DFT results

[r2SCAN] W2Rh4Pt3 (C2/m): nearest-neighbour bond length d(W–Rh) = 2.63 angstrom, nearest-neighbour bond length d(Rh–Pt) = 2.66 angstrom, nearest-neighbour bond length d(W–Pt) = 2.72 angstrom
[r2SCAN] YSc2HfN4 (P2/m): plasma frequency = 4.99 eV, root-mean-square Fermi velocity = 8.81 ×10⁵ m/s, figure of merit ρ0λ = 17.5 ×10⁻¹⁶ Ω m², lowest Drude plasma frequency = 4.85 eV, maximum plasma energy ħω_p = 5.07 eV, ρλ product along the best axis = 16.8 ×10⁻¹⁶ Ω m²
[r2SCAN+rVV10] C10H12N2O5 (P21): nearest-neighbour bond length d(H–O) = 0.98 angstrom, nearest-neighbour bond length d(C–H) = 1.08 angstrom, nearest-neighbour bond length d(C–O) = 1.24 angstrom, nearest-neighbour bond length d(C–N) = 1.29 angstrom
[HSE06] Ba3SnP3 (P2_1/c): calculated energy band gap = 1.37 eV
[PBEsol+D3(BJ)] ordered LiIn0.5Al0.5Se0.5S1.5 (Cm) (remark: doubtful: it includes the strain energy of another functional's geometry): ΔH_mix relative to Li2InAlSe4 (I-42m) and Li2InAlS4 (I-42m) = 1.867 meV/atom
[r2SCAN] α-OsP4, 189Os Mössbauer spectrum: δ(Os) relative to the ¹⁸⁹Ir source = 0.39 mm/s
[r2SCAN] CuP3O9 (Cc): electron effective mass me* at 17° to [101] = 6.3 m_0, b-axis electron effective mass = 7.0 m_0, electron effective mass me* at 6° to [10−1] = 21 m_0
[r2SCAN] Fe3Ni3Rh2 (Pmmm): atomic volume = 12.1 Å^3/atom